Fr5Co2O7 (Fmmm) / r2SCAN+U / site magnetic moment (max.): 2.84 μ_B / μ_0M_s: 0.00 T / min(E_non-FM) − EFM: -292.5 meV per magnetic atom